Computed values

1. AlNi$_2$P (P2$_1$/c, #14): DFT-r2SCAN unit cell volume (Z = 4) 195.2 Å³
2. AuCa$_2$Sb (Fm$\bar{3}$m, #225): DFT-r2SCAN unit cell volume (16 atoms) 420.2 Å³
3. BaLaNa$_3$O$_4$ (P2$_1$/m, #11): DFT-r2SCAN unit cell volume (Z = 2) 306.2 Å³, volume per atom 17.01 Å³
4. AlSiTe (C2/m, #12): DFT (LDA) unit cell volume 311.6 Å³, number of formula units Z 4